CdZn4Se5 (#160), Se-on-Zn antisite (Se_Zn), 3a site at x = 0, y = 0, z = 0.8, growth conditions giving the lowest defect formation energy / r2SCAN with HSE06 band edges (remark: further charges may be stable) / formation energy with the Fermi level at midgap: 1.61 eV
Be2SnSiAs4 (I-4), Cr on Sn's site, in the growth that favours it most / r2SCAN with HSE06 band edges / formation energy with the Fermi level at midgap: 1.26 eV
Cd5TeSe4 (#156), vacant Te site (Va_Te), 1a site at x = 0, y = 0, z = 0.92, growth conditions giving the lowest defect formation energy / r2SCAN+rVV10 with HSE06 band edges (remark: further charges may be stable) / formation energy with the Fermi level at midgap: 0.93 eV
alpha-Si3N4, Fe interstitial defect (Fe_i), growth conditions most conducive to defect formation / r2SCAN with HSE06 band edges (remark: further charges may be stable) / formation energy with the Fermi level at midgap: 3.23 eV
BaMg2Bi2 (#164), Li replacing Mg (Li_Mg), growth conditions most conducive to defect formation / r2SCAN+rVV10 with HSE06 band edges / formation energy with the Fermi level at midgap: 0.15 eV
wurtzite-stannite Cu2CdSnS4, N replacing S (N_S), 4b (0.26 0.15 0.36), allowed μi giving the lowest defect E_form / r2SCAN with HSE06 band edges / formation energy with the Fermi level at midgap: 2.84 eV
Al2Sn(BO3)2F2 (#141), In replacing Sn (In_Sn), growth conditions most conducive to defect formation / r2SCAN with HSE06 band edges / formation energy with the Fermi level at midgap: 1.22 eV
high-temperature clinoenstatite (MgSiO3), N replacing O (N_O), 8f (0.15, 0.47, 0.88), growth conditions giving the lowest defect formation energy / r2SCAN with HSE06 band edges / formation energy with the Fermi level at midgap: 1.69 eV
C13H20N2O (#2), Cl replacing O (Cl_O), host decomposition products as atomic reservoirs / r2SCAN+rVV10 with HSE06 band edges / formation energy with the Fermi level at midgap: 3.27 eV
Sr2ScGaS5 (#36), Sr-on-Sc antisite (Sr_Sc), growth conditions most conducive to defect formation / r2SCAN with HSE06 band edges (remark: further charges may be stable) / formation energy with the Fermi level at midgap: 0.77 eV
Ca3InP3 (#62), In-on-P antisite (In_P), 4c site (0.05, 0.25, 0.37), most favorable growth conditions for this defect / r2SCAN with HSE06 band edges / formation energy with the Fermi level at midgap: 1.91 eV
Cu3SbSe3 (#62), N replacing Se (N_Se), 4c site (0.01, 0.25, 0.36), most favorable growth conditions for this defect / r2SCAN with HSE06 band edges / formation energy with the Fermi level at midgap: 2.35 eV
Ca2Ge (Pnma), C on Ge's site, in the growth that favours it most / r2SCAN with HSE06 band edges / formation energy with the Fermi level at midgap: 1.70 eV
GaAlN2 (#122), H interstitial defect (H_i), growth conditions most conducive to defect formation / r2SCAN with HSE06 band edges / formation energy with the Fermi level at midgap: 2.00 eV
orthorhombic BaZn2As2, Zn-on-As antisite (Zn_As), 4c site (0.48, 0.25, 0.66), most favorable growth conditions for this defect / r2SCAN with HSE06 band edges (remark: further charges may be stable) / formation energy with the Fermi level at midgap: 1.47 eV
HgZn3Te4 (Pmn21), interstitial H, in the growth that favours it most / r2SCAN+rVV10 with HSE06 band edges / formation energy with the Fermi level at midgap: 2.15 eV